## PdNi2InSb [P3m1]
MS-PBEl results
volume of the conventional unit cell: 81.32 Å³
number of formula units Z: 1

## Os3Pd4 [C2/m, monoclinic]
r2SCAN results
volume of the conventional unit cell: 202.4 Å³
number of formula units Z: 2

## Mn5Fe2Pt7 [P4/mmm]
PBEsol results
remark: not the ground state
volume of the conventional unit cell: 199.8 Å³
number of formula units Z: 1
volume per atom: 14.27 Å³

## AlCu [Cmmm, orthorhombic]
vdW-DF-C09 results
volume of the conventional unit cell: 54.18 Å³
number of atoms in the cell: 4
volume per atom: 13.55 Å³

## Ti3NbO8 [P2/m]
r2SCAN results
volume of the conventional unit cell: 129.1 Å³
number of formula units Z: 1

## BeO [P6_3/m, hexagonal]
r2SCAN results
volume of the conventional unit cell (Z = 6): 97.41 Å³
volume per atom: 8.117 Å³

## CuIn2PSe2 [I-4m2]
SevenNet-0 (machine-learned potential) results
volume of the conventional unit cell: 308.4 Å³
number of formula units Z: 2

## Ca2PdAu3Al2 [P3m1, trigonal]
HSEsol+SOC results
volume of the conventional unit cell: 159.3 Å³
number of atoms in the cell: 8

## ZrCd [P4/mmm, tetragonal]
r2SCAN results
volume of the conventional unit cell (2 atoms): 43.12 Å³

## Y2Si2O7 [Fd-3m]
OFR2 results
volume of the conventional unit cell: 886.8 Å³
number of formula units Z: 8

## face-centered cubic Au
SevenNet-l3i5 (machine-learned potential) results
volume of the conventional unit cell: 72.52 Å³
number of atoms in the cell: 4
volume per atom: 18.13 Å³

## In4CuO7 [C2/m, monoclinic]
PBEsol results
volume of the conventional unit cell: 327.1 Å³
number of formula units Z: 2

## KTl3Te2SeS [P2_1, monoclinic]
optB86b-vdW results
volume of the conventional unit cell (16 atoms): 486.4 Å³

## LaAl2Ge2 [P-3m1, trigonal]
PBEsol results
volume of the conventional unit cell (Z = 1): 110.0 Å³
volume per atom: 22.00 Å³

## GeSb2Te4 [R-3m, rhombohedral]
rev-vdW-DF2 results
volume of the conventional unit cell (hexagonal axes): 654.2 Å³
number of atoms in the cell: 21

## Ga5AlN6 [R3, rhombohedral]
r2SCAN results
volume of the conventional unit cell (hexagonal axes, Z = 3): 405.2 Å³

## MoP2 [Cmc2_1, orthorhombic]
PBEsol results
volume of the conventional unit cell: 172.4 Å³
number of atoms in the cell: 12

## LuLa3O [Pm-3m, cubic]
PBEsol results
volume of the conventional unit cell (Z = 1): 130.2 Å³

## CsVCl3 [P63/mmc]
MACE-MPA-0 (machine-learned potential) results
volume of the conventional unit cell (Z = 2): 280.5 Å³

## Ga5P3Se3 [Pmm2, orthorhombic]
BEEF-vdW results
volume of the conventional unit cell (Z = 1): 256.9 Å³

## LiPdSi [Cmcm, orthorhombic]
PBE results
volume of the conventional unit cell (12 atoms): 165.5 Å³
volume per atom: 13.79 Å³

## Sb6STe8 [C2/m, monoclinic]
PET-OMat-S+D3(BJ) (machine-learned potential) results
volume of the conventional unit cell: 924.8 Å³
number of formula units Z: 2
volume per atom: 30.83 Å³

## Rb2NaCuCl4 [Fddd]
PBE results
volume of the conventional unit cell (Z = 8): 2015 Å³

## La6Ge2AsS3 [C2/m, monoclinic]
r²SCAN+rVV10 results
volume of the conventional unit cell: 671.0 Å³
number of atoms in the cell: 24